First-principles data

According to DFT-r2SCAN, TiTaC2 in I41/amd has a root-mean-square Fermi speed ⟨v_F²⟩^(1/2) of 7.19 10⁵ m/s, an a-axis plasma frequency of 6.29 eV, an ω_p,b of 6.29 eV and a plasma frequency along the c axis of 5.37 eV.
At the DFT-r2SCAN level, BaTaO3 in Pm-3m shows a root-mean-square Fermi speed ⟨v_F²⟩^(1/2) of 7.36 10⁵ m/s.